Q: What does DFT (r2SCAN) give for RuIr$_4$ (space group I4/m)?
A: The energy above hull is 8 meV/atom, the cohesive energy is 6.99 eV/atom, the states at Fermi level is 0.83 per eV per atom, the unenhanced Sommerfeld coefficient is 9.85 mJ/(mol K²), the density is 20.56 g/cm³ and the formation energy with spin-orbit coupling is -0.039 eV/atom.

Q: What does DFT (r2SCAN) give for FeHf$_5$Te$_3$ (space group Pnma)?
A: The energy above hull is 32 meV/atom, the cohesive energy is 5.40 eV/atom, the states at Fermi level is 0.51 per eV per atom, the unenhanced Sommerfeld coefficient is 10.80 mJ/(mol K²), the density is 9.96 g/cm³ and the formation energy with spin-orbit coupling is -0.591 eV/atom.